First-principles data

Within r2SCAN+U, Tl2V2Cl5F (P4/mmm) is found to have a modulus of rigidity of 23 GPa and a modulus of elasticity of 60 GPa.
Within r2SCAN fit to orders, Monte Carlo, Mn4TlP3 (P4/mmm) (transition: Néel) is found to have a Néel temperature from energy mapping of 441 K.
K2Se3 (Cmc21) was studied in r2SCAN meta-GGA, where its optical dielectric constant equals 5.77.
ordered CdS0.5Se0.5 (P3m1) was studied in GGA-PBEsol (remark: without LO-TO splitting), where its ω_max(Γ) equals 263 cm⁻¹.
Cs2CdSn (Cmcm) was studied in r2SCAN meta-GGA, where its crystal density equals 4.41 g cm⁻³, its energy relative to the most stable decomposition products equals -57 meV/atom and its crystal binding energy relative to isolated atoms equals 1.72 eV per atom.
La2GeI2 (P-3m1) (temperature: 300) was studied in Boltzmann equation in PET-MAD, on a structure that the potential relaxed and DFT didn't, where its coherence fraction κC/κL at 300 K (MLIP, BTE) equals 1 %, its τ_4ph⁻¹/τ_tot⁻¹ for heat-carrying phonons at T = 300 K (machine-learned potential, Boltzmann equation) equals 9 % and its phonon MFP at 50% of cumulative κL at 300 K from the Boltzmann transport equation with an MLIP equals 41.6 nm.
RbKO (P4/nmm) was studied in r2SCAN meta-GGA, where its crystal density equals 3.51 g cm⁻³ and its crystal binding energy relative to isolated atoms equals 2.57 eV per atom.
Within r2SCAN meta-GGA, MoSi2C3 (P3m1) is found to have a formation energy per atom of 0.0 eV per atom.